{"compound": "Li2TlInCl6", "space_group": "No. 148", "method": "r²SCAN+rVV10", "nearest neighbours (Li–Cl) [Å]": 2.51, "nearest neighbours (In–Cl) [Å]": 2.52, "nearest neighbours (Tl–Cl) [Å]": 3.18}
{"compound": "CaPdIO6", "space_group": "No. 163", "method": "r²SCAN", "nearest neighbours (I–O) [Å]": 1.89, "nearest neighbours (Pd–O) [Å]": 2.09, "nearest neighbours (Ca–O) [Å]": 2.38}
{"compound": "Pd9InBi2", "space_group": "No. 123", "method": "r²SCAN", "nearest neighbours (Pd–In) [Å]": 2.82, "nearest neighbours (Pd–Pd) [Å]": 2.82, "nearest neighbours (Pd–Bi) [Å]": 2.86}
{"compound": "CsPaSe2Cl", "space_group": "No. 11", "method": "r²SCAN+rVV10", "nearest neighbours (Pa–Cl) [Å]": 2.66, "nearest neighbours (Pa–Se) [Å]": 2.80, "nearest neighbours (Cs–Cl) [Å]": 3.41}